DFT results

[PBE+U] SrTbMn4O7 (space group Cc): unit-cell volume = 746.2 Å³, number of atoms in the cell = 52
[rVV10] C48H20Cl4 (space group P-1): volume of the unit cell = 742.3 Å³, number of formula units Z = 1
[HSE06 hybrid DFT] CaSb2RuO6 (space group R3) (remark: doubtful): volume of the conventional unit cell (hexagonal axes) = 466.2 Å³, number of formula units Z = 3
[optB88-vdW] Sr3N2 (space group P-3m1): conventional cell volume = 119.2 Å³, number of formula units Z = 1
[r2SCAN meta-GGA] ilmenite NaSbO3 (space group R-3): volume of the conventional unit cell (hexagonal axes) = 387.2 Å³, number of atoms in the cell = 30
[PBE+D3] HgCdSeTe (space group Pmm2): unit cell volume = 127.7 Å³, number of formula units Z = 1
[r2SCAN+U] Ag6NiF8 (space group R-3): unit-cell volume (hexagonal axes, 45 atoms) = 612.0 Å³, volume per atom = 13.60 Å³
[MS2] hcp Rh (space group P6_3/mmc): volume of the unit cell = 27.37 Å³, number of atoms in the cell = 2, volume per atom = 13.68 Å³
[PBE+U] trigonal K3NaCr2O8: conventional cell volume = 234.1 Å³, number of formula units Z = 1
[r2SCAN meta-GGA] CaLa2CSn (space group P4/mmm): volume of the conventional unit cell = 137.0 Å³, number of formula units Z = 1, volume per atom = 27.41 Å³
[WC] Sn2Mg3As2O2 (space group I4/mmm): unit cell volume (Z = 2) = 324.3 Å³, volume per atom = 18.02 Å³
[DFT (PBEsol)] Rb20Ge5O4 (space group I222): conventional cell volume = 3283 Å³, number of formula units Z = 2, volume per atom = 56.60 Å³